DFT results

Compound & Symmetry & Functional & Result \\
\hline
alpha-anhydrous sodium tetraborate & - & PBE & volume of the unit cell (Z = 4) 616.7 Å³; volume per atom 11.86 Å³ \\
Ni3Sn4 & C2/m & PBEsol & volume of the unit cell 244.6 Å³; number of atoms in the cell 14; volume per atom 17.47 Å³ \\
In2SiS & R-3m & HSE06 & volume of the unit cell (hexagonal axes, 12 atoms) 261.1 Å³; volume per atom 21.76 Å³ \\
NbTeSe & C2/m & r2SCAN+D4 & volume of the unit cell 295.2 Å³; number of atoms in the cell 12 \\
HfZrSi2O8 & I-4m2 & r2SCAN & volume of the unit cell 260.7 Å³; number of atoms in the cell 24 \\
LaRhPdSn2 & P4/nmm & r2SCAN & volume of the unit cell 222.2 Å³; number of formula units Z 2; volume per atom 22.22 Å³ \\
RbCO2N4 & C2/c & r2SCAN+rVV10 & volume of the unit cell 867.8 Å³; number of formula units Z 8; volume per atom 13.56 Å³ \\
AlGeO3 & P-31m & r2SCAN+rVV10 & volume of the unit cell 115.6 Å³; number of formula units Z 2 \\
Pb3SnSSe3 & R3m & PET-OMat-S (machine-learned potential) & volume of the unit cell (hexagonal axes, Z = 3) 689.2 Å³ \\
Al3CuSc2 & P3m1 & PBEsol & volume of the unit cell (Z = 1) 103.8 Å³; volume per atom 17.31 Å³ \\
Cu3Au-type ZnPt3 & - & TPSS & volume of the unit cell (4 atoms) 59.15 Å³ \\
AlIn2Sb3 & C222_1 & PBEsol & volume of the unit cell (Z = 4) 783.1 Å³ \\
Ta6Hf2SiGe3 & C2 & r2SCAN & volume of the unit cell 409.7 Å³; number of formula units Z 2; volume per atom 17.07 Å³ \\
MoTaHf2S8 & P3m1 & rVV10 & volume of the unit cell 250.6 Å³; number of formula units Z 1 \\
NiPtRu2 & Cmmm & r2SCAN & volume of the unit cell 106.7 Å³; number of formula units Z 2 \\
Ni3Cu2S4 & P-1 & r2SCAN+rVV10 & volume of the unit cell (36 atoms) 552.2 Å³ \\